Computed values

| Formula | Symmetry | Method | Strongest infrared line wavenumber [cm⁻¹] | Intensity of the strongest IR band [km/mol] | sum of infrared (IR) band intensities [km/mol] | Highest longitudinal-optic (LO) polar mode frequency [cm⁻¹] |
|---|---|---|---|---|---|---|
| Ba₄Hf₃S₁₀ | I4/mmm | r2SCAN+rVV10 and r2SCAN | 86 | 4192 | 14899 | 421 |
| Ag₂MgScF₇ | Imm2 | r²SCAN | 416 | 684 | 3215 | 605 |
| ZrIrBi | F-43m | r²SCAN | 182 | 457 | 695 | 201 |
| SrHgO₂ | R-3m | r²SCAN | 612 | 961 | 1671 | 721 |
| RuTa2O7F | Cmmm | r2SCAN and HSE06 | 178 | 10418 | 34020 | 864 |
| Ba₃ZnIrO₆ | C2/c | PBEsol+U | 523 | 1604 | 7443 | 613 |
| Bi4SnTe7 | P-3m1 | r2SCAN+rVV10 and r2SCAN | 60 | 3724 | 6982 | 143 |
| Ba₂GeO₂S₂ | P2₁/m | r²SCAN | 666 | 491 | 2949 | 715 |